First-principles data

Q: What does LDA give for TlCrF₆ in R3̄?
A: The cell volume V (hexagonal axes, 24 atoms) is 298.2 Å³ and the volume per atom is 12.42 Å³.

Q: What does r2SCAN+rVV10 give for C₂₀H₁₅ClN₂O in P1̄?
A: The cell volume V is 759.7 Å³, the number of formula units Z is 2 and the volume per atom is 9.740 Å³.

Task: estimate the GGA-PBEsol result for greenockite (cadmium monosulfide).
Answer: cell volume V 98.60 Å³ and number of atoms in the cell 4

Q: What does PET-MAD-S 1.6 (machine-learned potential) give for ordered Cd₀.₇₅Mg₀.₂₅Se in R3m?
A: The cell volume V (hexagonal axes, 24 atoms) is 676.3 Å³.